Crystal; Symmetry; Functional; Remark; Result
InNiTi; P-62m; r²SCAN; -; average spin moment per Ti atom including induced moments 0.41 Bohr magnetons
Fe4Hf3P4; Immm; r²SCAN; -; average spin moment per Fe atom including induced moments 1.97 Bohr magnetons
MoCoSr2O6; C2/m; r2SCAN+U; -; average spin moment per Co atom including induced moments 3 Bohr magnetons
VSbF5; C2/c; r2SCAN+U; -; average spin moment per V atom including induced moments 3 Bohr magnetons
NiSbAsO6; P-31c; r2SCAN+U; -; average spin moment per Ni atom including induced moments 2 Bohr magnetons
V4SnS8; F-43m; r²SCAN; With all its spins parallel, the crystal lies 45 meV per spin above this order in r2SCAN, which is far more than in the model. So its spins don't follow the model, and none of these values can be relied on; average spin moment per V atom including induced moments 1.63 Bohr magnetons
PaMnLiSe4; Imma; r2SCAN+rVV10; -; average spin moment per Mn atom including induced moments 5 Bohr magnetons
Ti4MnPd; P4/mmm; r²SCAN; -; average spin moment per Mn atom including induced moments 1.92 Bohr magnetons
CoSrF5; C2/c; r2SCAN+U; -; average spin moment per Co atom including induced moments 4 Bohr magnetons
CrAl2O5; Cmcm; r2SCAN+U; -; average spin moment per Cr atom including induced moments 2 Bohr magnetons
CoSrAsO6; P312; r2SCAN+U; -; average spin moment per Co atom including induced moments 2 Bohr magnetons
SnVO2; C2/m; r²SCAN; -; average spin moment per V atom including induced moments 1.88 Bohr magnetons
EuSi2; I4_1/amd; r2SCAN+U; -; average spin moment per Eu atom including induced moments 6.99 Bohr magnetons
Cu3LaO4; Pm-3n; r²SCAN; -; average spin moment per Cu atom including induced moments 0.66 Bohr magnetons
Cr2FeBaO8; C2/m; r2SCAN+U; -; average spin moment per Fe atom including induced moments 4 Bohr magnetons
CrP4O12; C2/c; r2SCAN+U; -; average spin moment per Cr atom including induced moments 2 Bohr magnetons